Simulation summary

Crystal	Symmetry	Case	Functional	Result
Cd2(SO4)(OH)2	C2/c	interstitial O	HSE	charge-state transition level (+/0) referenced to the VBM 1.24 eV; charge-state transition level (+/0) under the CBM 3.34 eV; charge-state transition level (0/2-) referenced to the VBM 3.38 eV; charge-state transition level (0/2-) under the CBM 1.20 eV
TlAgSe	P4/nmm	-	HSE06+BSE	median photon energy hν for optical transitions 3.002 eV
Co2CrSe4	P-42m	-	rVV10+SOC	magnetic moment per atom 0.29 μB per atom
AgBiBr4	P2/m	-	r²SCAN	bandgap (r2SCAN, SOC not included) 1.70 eV